First-principles data

Within r2SCAN+rVV10, the 99Ru Mössbauer effect in Cs₂RuCl₅F (I4mm) is found to have an isomeric shift of ruthenium referred to Ru metal of -0.34 mm/s, a nuclear quadrupole coupling constant of ruthenium of 1.42 mm/s, an electric field gradient V_zz at Ru of 18.3 ×10²¹ V/m² and a (V_xx − V_yy)/V_zz at the Ru site of 0.00. Within r2SCAN meta-GGA, the 99Ru Mössbauer effect in TiRuTe (F-43m) is found to have an isomeric shift of ruthenium referred to Ru metal of -0.42 mm/s and a nuclear quadrupole coupling constant of ruthenium of 0.00 mm/s.